First-principles data

Formula; Symmetry; Case; Theory; Remark; Result
Cs3Cr2Br9; P63/mmc; -; r2SCAN+U+rVV10; -; "vibrational Helmholtz energy A_vib at 50 K 19 meV per atom; vibrational Helmholtz energy A_vib at 100 K 11 meV per atom; vibrational Helmholtz energy A_vib at 200 K -19 meV per atom; vibrational Helmholtz energy A_vib at 298 K -61 meV per atom; vibrational Helmholtz energy A_vib at 600 K -233 meV per atom; vibrational Helmholtz energy A_vib at 1000 K -521 meV per atom"
vanadium dioxide fluoride; Cc, No. 9; -; r2SCAN meta-GGA; -; "energy above the ground-state hull 32 meV per atom; atomization energy per atom 5.42 eV/atom; mass density 3.41 g cm⁻³"
tetragonal HgCdTe2(001) [zincblende (100)] covered by tetragonal TiAl(110); -; -; r2SCAN+rVV10; this method failed a lab check: work of separation; ideal work of separation (W_sep) 1.40 J m-2
defect chalcopyrite HgAl2Te4; -; -; r2SCAN + spin-orbit coupling; -; "ratio of electrical conductivity to relaxation time at 600 K without doping 1.4e-05 ×10¹⁸ per Ω m s; ratio of electrical conductivity to relaxation time at 900 K without doping 0.0022 ×10¹⁸ per Ω m s"
Y3In3USe8; R-3m, No. 166; -; r2SCAN+rVV10; -; "calculated E_g^dir 0.54 eV; calculated E_g^SOC 0.35 eV"
Ta5GaSn2; I4/mcm, No. 140; -; r2SCAN meta-GGA; -; "reflectance at a wavelength of 450 nm 49 %; reflectance at a wavelength of 550 nm 50 %; reflectance at a wavelength of 633 nm 53 %; reflectance at a wavelength of 650 nm 53 %"
a-Si36O48N16; -; -; r2SCAN+rVV10; "a learned potential made the glass; the cells have voids; this method failed its lab check; its conductivities tend to be low"; "Allen-Feldman thermal conductivity at 300 K 0.948 W/m-K; thermal diffusivity α at 300 K 0.550 mm²/s"
hafnium vanadate; Pa-3, No. 205; vacancy on the hafnium sublattice; HSE06 hybrid DFT; -; "donor level (+/0) above E_v 1.56 eV; donor ionization energy (+/0) 2.59 eV; acceptor ionization energy (0/-) 1.69 eV; acceptor level (0/-) below E_c 2.45 eV"
Sr3Sb2Te2S4; R-3m, No. 166; -; HSE06 hybrid DFT; -; calculated band gap E_g 1.3 eV
La2CoAgZn; P4/mmm, No. 123; -; r2SCAN meta-GGA; metallic, and in good metals electrons carry most of the heat; "ratio of bulk to shear moduli (K/G) 2.43; longitudinal speed of sound 3.60 km s⁻¹; transverse elastic wave velocity v_t 1.86 km s⁻¹; v_m 2.08 km s⁻¹; Debye temperature (Θ_D) 212 K; κ_L,min 0.48 W/m-K"
Ti2Rh3Zn; P4/mmm, No. 123; -; r2SCAN meta-GGA; -; worst-axis ρ_0λ 69.0 ×10⁻¹⁶ Ω m²
V3MoS8; Cm, No. 8; at 600 K; r2SCAN+rVV10; "metallic, and in good metals electrons carry most of the heat; the lattice part leaves out scattering by electrons, so may be too high"; "κ_L,a 0.98 W/m-K; LTC along the b-axis 26 W/m-K; lattice thermal conductivity along [001] 21 W/m-K"